Ag3 Cl6 F2 Pt1 in C2/m by r2SCAN => local magnetic moment on F 0.10 μB
B1 F15 O3 Te3 in P6_3/m by r²SCAN+rVV10 => 2p orbital population per O atom (occupied states) 4.9, mean energy of the filled oxygen 2p states measured from the valence band edge -1.94 eV, 2p orbital population per F atom (occupied states) 5.5, mean energy of the filled fluorine 2p states measured from the valence band edge -2.19 eV
dolomite-type MgSn(BO3)2 by r²SCAN, of the electrons alone, at long wavelengths => birefringence magnitude 0.123, RI 1.781
Ag2 Mg1 Sr1 in P6_3/mmc by r2SCAN => B0 35 GPa
Ge1 Ra1 Sr1 in Pnma by r2SCAN => volume per atom 38.3 A^3/atom
Bi1 Cu1 Se3 Sr1 in P2_1/m by r²SCAN+rVV10 => elastic stiffness constant C46 -0.6 GPa
Pd3 V2 in I4/mmm by HSE06 => formation energy per atom -0.27 eV per atom
Ba1 Eu2 O5 Zn1 in Pnma by r²SCAN shifted to the HSE06 gap => n∞ 2.07, high-frequency dielectric constant ε∞ 4.30, real part of the complex refractive index at 589 nm 2.17, double refraction at long wavelengths 0.050, 589 nm birefringence 0.071, νd 10
Ac2O3 in P-3m1 by r2SCAN => square root of the per-axis mean-square displacement (MSD) of Ac at 298 K 0.076 angstrom, square root of the per-axis mean-square displacement (MSD) of O at 298 K 0.103 angstrom
YZn3As3 in P63/mmc by HSE06 => computed band gap 0.70 eV
As1 Cr1 Mn1 in P4/nmm by PBEsol (remark: doubtful) => volume per atom 13.0 A^3/atom
As1 Zr3 in P4_2/n by r2SCAN => EFG tensor eigenvalue Vzz for As 2.28 ×10²¹ V/m², asymmetry parameter of the electric field gradient at As 0.67, As quadrupolar coupling magnitude 17.2 MHz, highest-frequency As NQR line 9.20 MHz
BaSnSi3O9 in P-6c2 by r2SCAN => computed band gap 4.64 eV
Sc2AsSb in R-3m by r2SCAN => polycrystalline longitudinal sound velocity 5.284 km s⁻¹, isotropic aggregate VS 3.061 km s⁻¹, Debye temperature ΘD from the average sound velocity 355.9 K
Li2ZrF6(10-10) on a trigonal La2O3(0001) substrate by r²SCAN+rVV10 with HSE06 band edges => hole barrier from Li2ZrF6 into La2O3 -4.31 eV, electron barrier from La2O3 into Li2ZrF6 -0.60 eV
Ca3 Ge2 Sr1 in Pmc2_1, Va_{Ge} center, site 2a at 0 0.36 0.76 by r²SCAN with HSE06 band edges (remark: further charges may be stable) => trap level Et − Ev (2+/+) 0.48 eV, trap depth Ec − Et (2+/+) 0.33 eV, trap level Et − Ev (+/0) 0.80 eV, trap depth Ec − Et (+/0) 0.01 eV
stillwellite-type lead borophosphate by r2SCAN => B/G ratio 2.05, speed of sound (longitudinal) 5.41 km s⁻¹, speed of sound (transverse waves) 2.94 km s⁻¹, average sound velocity 3.28 km s⁻¹, characteristic Debye temperature Θ 428 K, minimum phonon thermal conductivity 1.2 W/m-K
Zn3Al13 in Amm2 by r2SCAN => 3d orbital population per Zn atom (occupied states) 9.9, centre of gravity of the occupied Zn 3d states with respect to the Fermi energy -7.93 eV, 3p orbital population per Al atom (occupied states) 2.2, centre of gravity of the occupied Al 3p states with respect to the Fermi energy -4.54 eV
Al1 Ga2 Ni1 Pt2 Zr3 in Amm2 by r2SCAN => B0 163 GPa
Cu1 K1 Mg1 S2 in P2/c, at 3 GPa by HSE06 => lowest q = 0 optical phonon frequency ν_opt (minus sign if imaginary) 42.87 cm⁻¹
LiSrVF6 in P312 by r²SCAN+U => hull distance 10 meV atom⁻¹, ρ 3.52 g/cc
Cu7 P1 in Fm-3m by GFN1-xTB (tight binding) => B0 91 GPa
Tl2Re3Cl18 in P1, (-211) surface by r²SCAN+rVV10 (remark: may be polar) => surface energy 0.14 J m⁻²
samarium(III) fluoride in Pnma, valence-band holes by HSE06 (remark: The holes are so heavy that they may hop rather than move in bands, which the calculation assumes) => thermoelectric power (TEP) at 900 K with doping of 1e+18 per cubic centimetre 939 μV K⁻¹, thermoelectric power (TEP) at 900 K with doping of 1e+19 per cubic centimetre 741 μV K⁻¹, thermoelectric power (TEP) at 900 K with doping of 1e+20 per cubic centimetre 542 μV K⁻¹, thermoelectric power (TEP) at 900 K with doping of 1e+21 per cubic centimetre 344 μV K⁻¹